r²SCAN + SOC run on BaAu2SnS4 (space group I222) (remark: The undoped crystal's own electrons and holes change the coefficient by 10 μV/K or more up to 10¹⁸ per cm³ at 900 K, and the second set's often at heavier doping and lower temperature too. Those values hang on the gap, and on giving electrons and holes the same relaxation time. r2SCAN usually makes a gap too narrow. HSE06 gives these bands a gap of 1.46 eV) finished: intrinsic S_aa(600 K) = -616 uV/K, intrinsic S_aa(900 K) = -383 uV/K, intrinsic Seebeck coefficient along the b axis at 600 K = 175 uV/K, intrinsic Seebeck coefficient along the b axis at 900 K = 200 uV/K, thermoelectric power of the undoped crystal parallel to the c axis at 600 K = -55 uV/K, thermoelectric power of the undoped crystal parallel to the c axis at 900 K = 10 uV/K
r²SCAN+U run on FeNbO4 (space group P21/c) finished: maximum on-site magnetic moment = 4.01 μB, volume magnetization μ_0M = 0.00 T, energy gain of the FM state over the most stable alternative spin configuration = -91 meV per magnetic atom
r²SCAN+rVV10 run on In10IrS10 (space group Pbam) finished: net magnetization = 0.05 μB/atom
r²SCAN+D3(BJ) run on C10H10Cl2CdN6O2 (space group P-1, triclinic), (001) in-plane biaxial strain of +2.4% (remark: doubtful) finished: orientationally averaged effective hole mass (harmonic average) = 2.799 m_e
PET-OMat-S (machine-learned potential) run on Mg2Zn2S2TeSe (space group Pm) finished: isotropic shear modulus μ (Hill approximation) = 20.31 GPa, isotropic Young's modulus in the Voigt–Reuss–Hill (VRH) scheme = 53.72 GPa, ν (Hill average) = 0.322, v_L (polycrystal) = 4.543 km/s, isotropic aggregate V_S = 2.326 km/s, θ_D from elastic constants = 265.7 K
DFT-r2SCAN run on Co7As (space group P-6m2) finished: volume = 11.1 Å³/atom
a dielectric-dependent hybrid + SOC run on YScO3–SrHf0.5Ti0.5O3 heterointerface on SrTiO3(001) finished: valence band offset ΔE_v (positive if lower in SrHf0.5Ti0.5O3) = 0.463 eV, computed band gap of YScO3 = 6.835 eV, computed band gap of SrHf0.5Ti0.5O3 = 4.808 eV
DFT-r2SCAN run on LaP (space group Fm-3m), on the lattice of AmP finished: density of states within about 0.2 eV of the Fermi energy = 0.099 states/eV per atom
revTPSS run on cesium lead hydride Cs2PbH4 (space group I4/mmm, tetragonal) finished: orientationally averaged effective hole mass (harmonic average) = 0.062 m_e
DFT-r2SCAN run on RbMo3Se3 (space group P63/m) finished: Re ε_r at 633 nm wavelength = 14, imaginary permittivity ε″ at 633 nm = 2.5
r²SCAN+rVV10 run on Fm-3m Cu(100) on Pnma YAlO3(100) (remark: this method failed a lab check: work of separation) finished: work of separation W_sep = 1.25 J/m²
r²SCANh run on Th2N2S (space group P-3m1, trigonal) finished: ΔE_f = -2.32 eV per atom
DFT-r2SCAN run on BaMnSi2S6 (space group C2/c) finished: electron effective mass m* = 1.60 m_e
DFT-HSE06 run on V4WC4P (space group R-3m, rhombohedral) (remark: without LO-TO splitting) finished: top zone-centre optical mode = 716 cm^-1
r²SCAN+U+rVV10 run on cesium thallium tungsten chloride CsTl2WCl8 (space group P2/m, monoclinic) finished: DOS effective mass m_d* of the conduction band = 3.8 m_e, N_c at 300 K = 1.9e+20 cm⁻³, energy separation to the next conduction band of the same spin = 0.19 eV, hole mass = 1.1 m_e, m_dh* = 2.3 m_e, effective density of states in the valence band at 300 K = 9e+19 cm⁻³
DFT-r2SCAN run on Rb2SrSnO4 (space group I-4) finished: energy above hull (E_hull) = 68 meV/atom, cohesive energy per atom = 4.24 eV per atom, density = 4.24 g cm⁻³, E_form (SOC) = -1.998 eV per atom
r²SCAN+rVV10 run on Co(10-10)/single-layer MoTe2 junction finished: unrelaxed interfacial cleavage energy = 1.18 J/m², interface distance d = 2.33 Å, work function Φ of the contact = 4.84 eV, vacuum level shift on adding the 2D layer = -0.600 eV
r²SCAN+rVV10 run on TiMo6Co (space group C2/m), neutral Mo vacancy (next to 3 Co, 10 Mo and 1 Ti), 24-atom cell finished: spin polarisation in the vicinity of the Fermi level = 7.52 %, total spin moment m_s of the cell = 5.52 μB, maximum local spin moment = 1.782 μB
r²SCAN+rVV10 run on yttrium selenide Y3Se4 (space group C2/m, monoclinic), (100) surface plane, terminated by a half-occupied layer of Y over 2 Se finished: change in distance of the outermost Y atoms from the slab midplane on relaxation = -0.46 Å
DFT-r2SCAN run on neodymium scandium silicide Nd2ScSi2 (space group P4/mbm, tetragonal), (301) surface plane finished: surface energy γ = 1.32 J/m²
DFT-r2SCAN run on Ga2TeS2 (space group I41md, tetragonal) finished: density = 4.22 g cm⁻³, E_hull (compound itself excluded from the hull) = -22 meV/atom, cohesive energy per atom = 3.47 eV per atom
r²SCANh run on Rb2Al2SiGe (space group Amm2, orthorhombic) finished: volume = 30.6 Å³/atom
DFT-PBEsol run on La4AsS7 (space group P-4m2, tetragonal) (remark: without LO-TO splitting) finished: top zone-centre optical mode = 284 cm^-1
DFT-PBEsol run on double perovskite LiLa2NbO6, [001], [010] shear strain component = +1.5% (remark: without LO-TO splitting) finished: top zone-centre optical mode = 706 cm^-1
DFT-r2SCAN run on cobalt zinc silicide Co2ZnSi (space group Fm-3m, cubic) finished: shear modulus = 101 GPa, tensile modulus = 262 GPa, Poisson's ratio = 0.30, density = 8.11 g cm⁻³, bulk modulus under hydrostatic loading = 214 GPa, universal elastic anisotropy index = 0.40
DFT-r2SCAN run on MnSi3 on amorphous Al2O3 (remark: a learned potential made the glass; this method failed a lab check: effective work function on HfO₂) finished: WF_eff = 4.10 eV
r²SCAN+rVV10 run on holmium yttrium indium telluride Ho3YIn4Te8 (space group R-3m, rhombohedral) finished: shortest Ho–Te distance = 3.07 Å, shortest Y–Te distance = 3.08 Å, shortest In–Te distance = 3.36 Å
DFT-r2SCAN run on manganese nickel phosphide MnNi2P (space group Pnma, orthorhombic) finished: Fermi-level DOS projected onto Mn 3d orbitals (per eV per Mn atom) = 0.28, Fermi-level DOS projected onto Ni 3d orbitals (per eV per Ni atom) = 0.35, Fermi-level DOS projected onto P 3p orbitals (per eV per P atom) = 0.22
r²SCAN with HSE06 band edges run on CoSi2 on Si(110), with Ag segregated at the interface (remark: this method failed its lab check) finished: Φ_Bn = 0.50 eV, Φ_Bp = 0.62 eV
PET-OMat-S (machine-learned potential) run on scandium gold sulfide Sc2AuS (space group Cmcm, orthorhombic) finished: isotropic shear modulus μ (Hill approximation) = 34.70 GPa, isotropic Young's modulus in the Voigt–Reuss–Hill (VRH) scheme = 92.83 GPa, ν (Hill average) = 0.338, v_L (polycrystal) = 4.554 km/s, isotropic aggregate V_S = 2.254 km/s, θ_D from elastic constants = 280.4 K
r²SCAN with HSE06 band edges run on silver copper aluminum selenide AgCuAl2Se4 (space group I-42m, tetragonal), vacancy on the Se sublattice (VSe) finished: E_ZPL (hole capture, initial charge -1) = 1.06 eV, Franck–Condon relaxation energy on hole trapping by the -1 charge state = 0.06 eV, emission peak energy for radiative hole capture in charge state -1 = 1.00 eV, photoluminescence linewidth at 300 K for recombination of a valence-band hole with the defect in charge state -1 = 0.13 eV
DFT-r2SCAN run on TiRh3Zn2 (space group Cmmm) finished: stiffness coefficient c44 = 99.8 GPa, stiffness coefficient c55 = 99.9 GPa, stiffness coefficient c66 = 63.7 GPa